{"compound": "ordered MnCo2Si0.5Ge0.5", "space_group": "P4/mmm, No. 123", "method": "r2SCAN", "cell volume (8 atoms) [Å³]": 89.45}
{"compound": "ZrV2O6", "space_group": "I4/mmm, No. 139", "method": "r²SCAN+U", "cell volume [Å³]": 233.6, "number of formula units Z": 2}